Task: estimate the r2SCAN result for a (001) slab of Cu2 F6 Ga1 (Pnnm) (top layer Cu, then 2 F).
Answer: WF 5.58 eV

Task: estimate the r2SCAN result for the (100) surface of VPt3 (Pm-3m) (ending in VPt over 2 Pt).
Answer: WF 5.03 eV